{"formula": "In2TeSe4", "sg": "I4/m", "xc": "r²SCAN and r²SCAN+rVV10", "highest LO frequency of the IR-active modes [cm-1]": 224}
{"formula": "YMgZr2N", "sg": "P4/mmm", "xc": "r²SCAN", "imaginary part of the interband dielectric function at 3 eV": 13, "imaginary part of the interband dielectric function at 5 eV": 4.4}
{"formula": "Co2Cu4Al", "sg": "C2/m", "case": "(001)-plane biaxial strain: -1%", "xc": "EAM (force field)", "remark": "doubtful: it relaxed to a cell whose proportions differ from the given one's by over 8%", "volume [A^3/atom]": 12.1}
{"formula": "Pnnm NiSb2(010)/Pm-3m Na3OCl(100) junction, coincidence cell 4", "xc": "r²SCAN+rVV10", "shortest nearest-neighbour distance across the interface [Å]": 2.11, "interface dipole potential [eV]": 1.93}